rhombohedral PtTe$_{3}$Ti [R3m] | r²SCAN+rVV10 (remark: the magnetic order is undecided) | magnetic moment per formula unit 0.1 μB
rhombohedral B$_{2}$NbO$_{6}$Sc [R$\bar{3}$] | DFT-r2SCAN | magnetic moment per formula unit 0.00 μB
rhombohedral AlNaS$_{2}$ [R$\bar{3}$m] | HSEsol | magnetic moment per formula unit 0.00 μB
tetragonal Fe$_{4}$ScSi$_{2}$ [P4$_{2}$/mnm] | DFT-HSE06 (remark: another spin order may be lower) | magnetic moment per formula unit 9.89 μB
tetragonal Ag$_{8}$Bi$_{7}$Br$_{48}$Cs$_{16}$I [I4/m] | HSEsol | magnetic moment per formula unit 0.00 μB
Mg2HgTe3 [Pnnm] | r²SCAN+rVV10 | magnetic moment per formula unit 0.00 μB
tetragonal LaNbSn [P4/nmm] | DFT-r2SCAN | magnetic moment per formula unit 0.65 μB
triclinic Ag$_{4}$Cr [P$\bar{1}$] | DFT-r2SCAN | magnetic moment per formula unit 0.00 μB